Task: estimate the PBEsol, with HSE06's band energies result for VO(PO4) (space group P4/n) (carriers: holes).
Answer: μ$_{p}$ along the axis of maximum hole mobility, from full matrix elements 1 cm2/V·s, basal-plane hole mobility (tetragonal, trigonal or hexagonal crystal) 0.0 cm2/V·s, hole mobility parallel to the c axis of a uniaxial crystal 1 cm2/V·s, hole mobility weighted by the density-of-states effective mass to the power 3/2 52 cm2/V·s, hole transport lifetime τ$_{tr}$ 3 fs and p-type Seebeck coefficient magnitude predicted by that model for 10¹⁸ carriers/cm³ 790 μV K⁻¹